DFT results

HSE06 run on ordered Zn0.5Mg0.5Se0.25Te0.75 in R3m, #160, -2% [11-20] uniaxial strain (remark: without LO-TO splitting) finished: highest phonon wavenumber at q = 0 (without LO–TO splitting) = 293 cm-1
r2SCAN+rVV10 run on Ag6CdTe4 in I-42m, #121 finished: intensity reflection coefficient at 450 nm = 44 %, intensity reflection coefficient at 550 nm = 40 %, intensity reflection coefficient at 633 nm = 40 %, intensity reflection coefficient at 650 nm = 40 %